Computed values

## Hg₄BeSe₅ (I4̄)
the study of doping limits (r²SCAN+rVV10, against HSE06's band edges) results
n-type doping limit (E_CBM − E_F): -0.52 eV